Computed values

r2SCAN run on NdOs4P12 skutterudite finished: second-order elastic constant C11 = 347 GPa, second-order elastic constant C12 = 108 GPa, second-order elastic constant C44 = 121 GPa
r2SCAN run on lithium aluminum molybdate (P-1, triclinic) finished: second-order elastic constant C11 = 175 GPa, second-order elastic constant C12 = 58.5 GPa, second-order elastic constant C13 = 41.1 GPa, second-order elastic constant C22 = 175 GPa, second-order elastic constant C23 = 52.4 GPa, second-order elastic constant C33 = 86.1 GPa
r2SCAN run on Mg4RhCu (I422, tetragonal) finished: second-order elastic constant C11 = 101 GPa, second-order elastic constant C12 = 62.9 GPa, second-order elastic constant C13 = 40.3 GPa, second-order elastic constant C33 = 124 GPa, second-order elastic constant C44 = 37.9 GPa, second-order elastic constant C66 = 54.6 GPa
r2SCAN run on Na3BP2 (P21/c) finished: second-order elastic constant C44 = 9.5 GPa, second-order elastic constant C55 = 8.9 GPa, second-order elastic constant C66 = 16.7 GPa, second-order elastic constant C15 = 1.0 GPa, second-order elastic constant C25 = 2.9 GPa, second-order elastic constant C35 = -3.0 GPa